Computed values

Compound & Space group & Theory & Result \\
\hline
monoclinic GeSn3Si2N8 & Pm & DFT-PBE & unit cell volume 196.8 Å³; number of formula units Z 1 \\
trigonal RbMoTeO6 & P-31m & DFT-PBEsol & unit cell volume 304.6 Å³; number of atoms in the cell 18 \\
tetragonal Ca4Sn3O10 & I4/mmm & DFT (r2SCAN) & unit cell volume (34 atoms) 452.6 Å³ \\
orthorhombic KNaTe & Pnma & DFT-PBE & unit cell volume (12 atoms) 418.1 Å³ \\
cubic W3Al & Pm-3n & DFT (r2SCAN) & unit cell volume 122.9 Å³; number of atoms in the cell 8 \\
Si9CO20 & I-4 & PBE0 & unit cell volume 841.2 Å³; number of atoms in the cell 60; volume per atom 14.02 Å³ \\
VMn4FeC2 & P-1 & DFT (r2SCAN) & unit cell volume (Z = 2) 167.0 Å³ \\
orthorhombic ScAl2N3 & Pmn2_1 & DFT (r2SCAN) & unit cell volume (48 atoms) 519.8 Å³ \\